Simulation summary

ZrS2 in Fd-3m | r2SCAN | vibrational entropy (50 K): 8.1 J/(mol K) | vibrational entropy (100 K): 25.5 J/(mol K) | vibrational entropy (200 K): 60.0 J/(mol K) | vibrational entropy (298 K): 85.8 J/(mol K) | vibrational entropy (600 K): 135.3 J/(mol K) | vibrational entropy (1000 K): 172.8 J/(mol K); vs experiment: ZrS2 (P-3m1): standard entropy 18.7 cal/(mol K) (298 K)